Computed values

We ran PET-OMat-S (machine-learned potential) on S2 Se2 Sr5 Te1 (Immm) and found that its volume of the conventional unit cell is 625.7 Å³ and its number of formula units Z is 2.
When C5 Hf2 Si3 (R3m) is calculated with PET-OMat-S (machine-learned potential), the volume of the conventional unit cell (hexagonal axes) is 382.7 Å³, the number of formula units Z is 3 and the volume per atom is 12.76 Å³.